Simulation summary

## PtSrSb₂ (Cmcm)
r2SCAN+rVV10 results
energy above the convex hull: 54 meV atom⁻¹
cohesive energy Ec: 4.25 eV atom⁻¹
total density of states (TDOS) at EF: 0.30 per eV per atom
Sommerfeld constant without mass enhancement: 2.84 mJ/(mol K²)
calculated density: 8.22 g cm⁻³
formation energy per atom including spin-orbit coupling: -0.819 eV atom⁻¹

## Sc₂Y₃Ge₃ (P6₃/mcm)
r2SCAN, harmonic, at constant volume results
harmonic heat capacity CV at 298 K (r2SCAN): 190.4 J/(mol K)

## MnCu₃Se₄ (P-43m)
r²SCAN results
energy above the convex hull: 32 meV atom⁻¹
cohesive energy Ec: 3.49 eV atom⁻¹
total density of states (TDOS) at EF: 0.50 per eV per atom
Sommerfeld constant without mass enhancement: 9.44 mJ/(mol K²)
calculated density: 5.36 g cm⁻³

## In₂PdCo₂Sc₅ (P4/mbm)
r²SCAN results
energy above the convex hull: 114 meV atom⁻¹
cohesive energy Ec: 4.29 eV atom⁻¹
total density of states (TDOS) at EF: 0.56 per eV per atom
Sommerfeld constant without mass enhancement: 13.3 mJ/(mol K²)
calculated density: 5.88 g cm⁻³

## Cu₆Pt₂Mn (C2/m)
r²SCAN results
energy above the convex hull: 47 meV atom⁻¹
cohesive energy Ec: 4.42 eV atom⁻¹
total density of states (TDOS) at EF: 0.32 per eV per atom
Sommerfeld constant without mass enhancement: 6.75 mJ/(mol K²)
calculated density: 12 g cm⁻³
formation energy per atom including spin-orbit coupling: -0.188 eV atom⁻¹

## Fe₃B (I-42m), under biaxial strain of -1.5% in the (001) plane
PBEsol+DMFT results
electronic specific heat coefficient: 37.840 mJ/(mol K²)

## GaFeSbO₆ (C2/c)
r2SCAN+U results
entropy of lattice vibrations at 50 K: 9.0 J/(mol K)
entropy of lattice vibrations at 100 K: 35.1 J/(mol K)
entropy of lattice vibrations at 200 K: 99.9 J/(mol K)
entropy of lattice vibrations at 298 K: 160.2 J/(mol K)
entropy of lattice vibrations at 600 K: 293.4 J/(mol K)
entropy of lattice vibrations at 1000 K: 403.2 J/(mol K)

## GaIr₂BaSi (P4/nmm)
r²SCAN results
energy above the convex hull: 115 meV atom⁻¹
cohesive energy Ec: 5.45 eV atom⁻¹
total density of states (TDOS) at EF: 0.33 per eV per atom
Sommerfeld constant without mass enhancement: 3.90 mJ/(mol K²)
calculated density: 10.74 g cm⁻³
formation energy per atom including spin-orbit coupling: -0.665 eV atom⁻¹

## Eu2Sn (P63/mmc)
r²SCAN results
energy above the convex hull: 0.0 meV atom⁻¹
cohesive energy Ec: 3.28 eV atom⁻¹
total density of states (TDOS) at EF: 0.39 per eV per atom
Sommerfeld constant without mass enhancement: 2.76 mJ/(mol K²)
calculated density: 7.26 g cm⁻³
formation energy per atom including spin-orbit coupling: -0.745 eV atom⁻¹

## In (Fm-3m), spin-orbit: if heavy
r2SCAN with the coupling to phonons results
electronic heat capacity coefficient calculated with r2SCAN, after any correction for spin-orbit interaction: 2.62 mJ/(mol K²)
lab value: In (tetragonal, I4/mmm): Sommerfeld coefficient = 1.6 mJ/(mol K²)

## Pd₅S₅O₃ (Cm)
PBEsol+DMFT results
electronic specific heat coefficient: 20.63 mJ/(mol K²)

## KTa3O8 (P21/c)
r2SCAN, harmonic, at constant volume results
harmonic heat capacity CV at 298 K (r2SCAN): 227 J/(mol K)

## ZnIr₅Sc₄ (P4/mmm)
r²SCAN results
energy above the convex hull: 0.0 meV atom⁻¹
cohesive energy Ec: 6.28 eV atom⁻¹
total density of states (TDOS) at EF: 0.22 per eV per atom
Sommerfeld constant without mass enhancement: 5.3 mJ/(mol K²)
calculated density: 12.58 g cm⁻³
formation energy per atom including spin-orbit coupling: -0.937 eV atom⁻¹

## CoUGe (P6₃/mmc)
r²SCAN results
energy above the convex hull: 12 meV atom⁻¹
cohesive energy Ec: 5.08 eV atom⁻¹
total density of states (TDOS) at EF: 0.47 per eV per atom
Sommerfeld constant without mass enhancement: 3.33 mJ/(mol K²)
calculated density: 11.38 g cm⁻³
formation energy per atom including spin-orbit coupling: -0.414 eV atom⁻¹
lab value: CoUGe (TiNiSi type, Pnma): Sommerfeld coefficient = 57 mJ/(mol K²)

## Rh₂NiTe₄ (Fd-3m)
r²SCAN results
energy above the convex hull: 0.0 meV atom⁻¹
cohesive energy Ec: 3.93 eV atom⁻¹
total density of states (TDOS) at EF: 0.34 per eV per atom
Sommerfeld constant without mass enhancement: 5.60 mJ/(mol K²)
calculated density: 8.06 g cm⁻³
formation energy per atom including spin-orbit coupling: -0.408 eV atom⁻¹

## Nd₄Na₅Ge₄O₁₆F (I-4)
r2SCAN, quasi-harmonic to first order, at constant pressure, with the electrons' part, if any results
Cp(300 K) from r2SCAN: 612 J/(mol K)

## Nb₂PtS₄Se₂ (C2/m)
PBEsol+DMFT results
electronic specific heat coefficient: 3.465 mJ/(mol K²)

## GaIr₂Sr₂Si (P4mm)
r²SCAN results
energy above the convex hull: 8 meV atom⁻¹
cohesive energy Ec: 4.94 eV atom⁻¹
total density of states (TDOS) at EF: 0.47 per eV per atom
Sommerfeld constant without mass enhancement: 6.66 mJ/(mol K²)
calculated density: 7.85 g cm⁻³
formation energy per atom including spin-orbit coupling: -0.696 eV atom⁻¹

## RhCoSc₂ (Fm-3m)
r²SCAN results
energy above the convex hull: 10 meV atom⁻¹
cohesive energy Ec: 5.24 eV atom⁻¹
total density of states (TDOS) at EF: 0.27 per eV per atom
Sommerfeld constant without mass enhancement: 2.52 mJ/(mol K²)
calculated density: 6.48 g cm⁻³

## AlMnZr₂ (P4/mmm)
r²SCAN results
energy above the convex hull: 103 meV atom⁻¹
cohesive energy Ec: 4.81 eV atom⁻¹
total density of states (TDOS) at EF: 0.55 per eV per atom
Sommerfeld constant without mass enhancement: 5.24 mJ/(mol K²)
calculated density: 5.73 g cm⁻³

## Zn₂Rh₃Ba (P6/mmm), under biaxial strain of -2.4% in the (0001) plane
PBEsol+DMFT results
electronic specific heat coefficient: 13.584 mJ/(mol K²)

## Cu₂Ru (Cmcm)
PBEsol+DMFT results
electronic specific heat coefficient: 9.615 mJ/(mol K²)

## SnMoW (I4/mmm)
r²SCAN results
energy above the convex hull: 47 meV atom⁻¹
cohesive energy Ec: 5.58 eV atom⁻¹
total density of states (TDOS) at EF: 0.26 per eV per atom
Sommerfeld constant without mass enhancement: 1.83 mJ/(mol K²)
calculated density: 11.81 g cm⁻³
formation energy per atom including spin-orbit coupling: 0.051 eV atom⁻¹

## Al₃PtNi₂ (P4/mmm)
r²SCAN results
energy above the convex hull: 48 meV atom⁻¹
cohesive energy Ec: 5.07 eV atom⁻¹
total density of states (TDOS) at EF: 0.36 per eV per atom
Sommerfeld constant without mass enhancement: 5.04 mJ/(mol K²)
calculated density: 8.62 g cm⁻³
formation energy per atom including spin-orbit coupling: -0.761 eV atom⁻¹

## InPdCa₂N (P4/mmm)
PBEsol+DMFT results
electronic specific heat coefficient: 5.490 mJ/(mol K²)

## Au₂Ba₈O (C2/m)
r2SCAN+rVV10 results
energy above the convex hull: 65 meV atom⁻¹
cohesive energy Ec: 3.31 eV atom⁻¹
total density of states (TDOS) at EF: 0.65 per eV per atom
Sommerfeld constant without mass enhancement: 16.9 mJ/(mol K²)
calculated density: 5.13 g cm⁻³
formation energy per atom including spin-orbit coupling: -0.741 eV atom⁻¹

## CsBF₄ (Pnma)
r2SCAN+rVV10, harmonic, at constant volume results
harmonic heat capacity CV at 298 K (r2SCAN): 108.6 J/(mol K)

## CoMn2S4 (Imma)
r²SCAN results
energy above the convex hull: 57 meV atom⁻¹
cohesive energy Ec: 4.07 eV atom⁻¹
total density of states (TDOS) at EF: 0.19 per eV per atom
Sommerfeld constant without mass enhancement: 3.15 mJ/(mol K²)
calculated density: 4.05 g cm⁻³

## Cu₁₀ZrSc (Pmmm)
r²SCAN results
energy above the convex hull: 55 meV atom⁻¹
cohesive energy Ec: 4.15 eV atom⁻¹
total density of states (TDOS) at EF: 0.73 per eV per atom
Sommerfeld constant without mass enhancement: 20.6 mJ/(mol K²)
calculated density: 7.83 g cm⁻³

## L12 Fe₃Ge, uniaxially strained by +2% along [001]
PBEsol+DMFT results
electronic specific heat coefficient: 95.08 mJ/(mol K²)

## LuLi₈O₆ (R-3)
r²SCAN results
energy above the convex hull: 59 meV atom⁻¹
cohesive energy Ec: 4.45 eV atom⁻¹
total density of states (TDOS) at EF: 0.44 per eV per atom
Sommerfeld constant without mass enhancement: 15.8 mJ/(mol K²)
calculated density: 3.97 g cm⁻³

## WB₄ (P6₃/mmc)
r²SCAN results
energy above the convex hull: 8 meV atom⁻¹
cohesive energy Ec: 6.79 eV atom⁻¹
total density of states (TDOS) at EF: 0.09 per eV per atom
Sommerfeld constant without mass enhancement: 1.05 mJ/(mol K²)
calculated density: 9.13 g cm⁻³
formation energy per atom including spin-orbit coupling: -0.231 eV atom⁻¹